Simulation summary

1. Ca3 Co1 O6 Sc1 (R-3c, rhombohedral), 600 K: r2SCAN+U lattice thermal conductivity κL of an individual 100 nm crystallite along the a axis 3.0 W/mK, single-grain lattice thermal conductivity κl (b axis, 100 nm grain) 3.0 W/mK, c-axis κph within one 100 nm crystallite 6.3 W/mK